crystal	space group	functional	result
cubic Al3GaSb4	P-43m, No. 215	PET-MAD-S 1.6 (machine-learned potential)	unit cell volume 235.3 Å³; number of formula units Z 1
B2 HfRu	-	rSCAN	unit cell volume (Z = 1) 33.68 Å³
rhombohedral K2HF	R-3m, No. 166	PBEsol	unit cell volume (hexagonal axes) 240.8 Å³; number of formula units Z 3
trigonal BaRhSbO6	P312, No. 149	optPBE-vdW	unit cell volume 142.7 Å³; number of atoms in the cell 9; volume per atom 15.85 Å³
rhombohedral ordered Hg0.8Zn0.2Te	R3m, No. 160	r²SCAN+rVV10	unit cell volume (hexagonal axes) 1002 Å³; number of atoms in the cell 30
AgTeS	P1	PBEsol	unit cell volume 299.2 Å³; number of formula units Z 4
hexagonal CdPbSSe	P-6m2, No. 187	LDA	unit cell volume (8 atoms) 187.1 Å³
hexagonal KHgSb	P63/mmc, No. 194	r2SCAN	unit cell volume (6 atoms) 207.7 Å³; volume per atom 34.62 Å³